r²SCAN gives orthorhombic Li2PbTiO4 in No. 31 a main component Vzz of the EFG tensor at Ti of 2.91 ×10²¹ V/m², an EFG asymmetry parameter η at the Ti site of 0.08, a Ti quadrupolar coupling magnitude of 17.4 MHz and a highest Ti NQR frequency of 3.73 MHz.